Calculated properties

compound  space group  method  isochoric heat capacity (50 K) [J/(mol K)]  isochoric heat capacity (100 K) [J/(mol K)]  isochoric heat capacity (200 K) [J/(mol K)]  isochoric heat capacity (298 K) [J/(mol K)]  isochoric heat capacity (600 K) [J/(mol K)]  isochoric heat capacity (1000 K) [J/(mol K)]
Sm2(CN2)3  C2/m  r2SCAN  31  84  147  180  226  250